Simulation summary

r2SCAN run on intermetallic Ca3AgIn12 in P4/mmm finished: bulk modulus = 43 GPa
r2SCAN run on OsIrSiP7 in P21 finished: bulk modulus = 165 GPa
r2SCAN run on TiFeIr4Zn2 in P4/mmm finished: bulk modulus = 249 GPa
r2SCAN run on monoclinic lithium stannate finished: bulk modulus = 99 GPa
r2SCAN+rVV10 run on C5H6N6S4 in P-1 finished: bulk modulus = 16 GPa
r2SCAN run on intermetallic Ba2Pt2Cu in Immm finished: bulk modulus = 62 GPa
r2SCAN run on intermetallic Sc3Pd4Al in I4/mmm finished: bulk modulus = 130 GPa
r2SCAN+rVV10 run on NaLiSn2N2 (sodium lithium tin nitride) in Pm finished: bulk modulus = 56 GPa
PBEsol run on Ta5NbC6 (tantalum niobium carbide) in P-62m finished: bulk modulus = 278 GPa
r2SCAN run on intermetallic WMn2Pt9 in P4/mmm finished: bulk modulus = 244 GPa
r2SCAN run on Y4InGaN2 (yttrium indium gallium nitride) in P-6m2 finished: bulk modulus = 93 GPa
PBEsol run on YAl in Pm-3m finished: bulk modulus = 69 GPa
r2SCAN+rVV10 run on Er7Au2Te2 (erbium gold telluride) in C2/m finished: bulk modulus = 70 GPa
r2SCAN run on intermetallic Sc3GaAl in Cmcm finished: bulk modulus = 75 GPa
r2SCAN+rVV10 run on La1 O1 Se2 Sn1 in P4/nmm finished: bulk modulus = 49 GPa
r2SCAN run on ZrTi2CuN (zirconium titanium copper nitride) in P4/mmm finished: bulk modulus = 168 GPa
r2SCAN+U run on Mn2 O8 Te3 in C2/c finished: bulk modulus = 43 GPa
r2SCAN+rVV10 run on zircon-type praseodymium orthovanadate finished: bulk modulus = 129 GPa
r2SCAN run on intermetallic Pd3AgBi in P21/m finished: bulk modulus = 131 GPa
r2SCAN run on Ca2Mn3CuGe4 (calcium manganese copper germanide) in P-4m2 finished: bulk modulus = 72 GPa
N12 run on IrGa2 in Fm-3m finished: bulk modulus = 151 GPa
r2SCAN+rVV10 run on HfGeCl6 in P-31c finished: bulk modulus = 16 GPa
r2SCAN+rVV10 run on F6 H6 O2 Zr1 in C2/c finished: bulk modulus = 38 GPa
MACE-MPA-0 (machine-learned potential) run on intermetallic TaZrMo4 in F-43m finished: bulk modulus = 204 GPa